First-principles data

Compound, Symmetry, System, Functional, Remark, Result
tetragonal ZnLaSn, No. 139, at the lattice parameters of MgLaSn, r2SCAN, -, "Drude plasma energy (mean over directions) 2.914 eV; Drude plasma energy (in the basal plane) 3.206 eV; Drude plasma energy (along c) 2.217 eV; resistivity times mean free path, ρλ (mean over directions) 27.77 10⁻¹⁶ Ω m²; resistivity times mean free path, ρλ (in the basal plane) 24.84 10⁻¹⁶ Ω m²; resistivity times mean free path, ρλ (along c) 36.32 10⁻¹⁶ Ω m²"
beta-Ga2O3, No. 12, vacancy–aluminum defect pair (V_Ga–Al_Ga), PBE0, Al_Ga–v_Ga can rearrange into a lower defect, transition level above valence band (0/-1) 1.65 eV
CdGaSbS, R3m, -, r2SCAN+rVV10, -, calculated band gap 0.52 eV
ZrW2O8, P213, "Cl on O's site, site 4a at 0.48 0.48 0.48", r2SCAN with HSE06 band edges, further charges may be stable, emission width at 300 K (hole capture at charge 0) 0.68 eV
tetragonal ordered In2.5Ga0.5S4, No. 82, -, r2SCAN+D3(BJ)-ATM, -, density of states within about 0.4 eV of the Fermi level 0.243 states/eV per atom
monoclinic Cs3Hf2P5S18, No. 9, -, r2SCAN+rVV10, -, electron effective mass 2.50 electron masses
monoclinic La6PSe3S2, No. 12, -, r2SCAN+rVV10, -, "electrons per atom (filled shells, La 5d) 2.1; electrons per atom (filled shells, La 4f) 0.2; band centre from the Fermi level (filled shells, La 4f) -2.41 eV; electrons per atom (filled shells, P 3p) 3.7; band centre from the Fermi level (filled shells, P 3p) -2.77 eV; electrons per atom (filled shells, Se 4p) 4.5"
MgZrMn4, F-43m, -, r2SCAN, -, permittivity at 633 nm (ε1) -7.1; permittivity at 633 nm (ε2) 23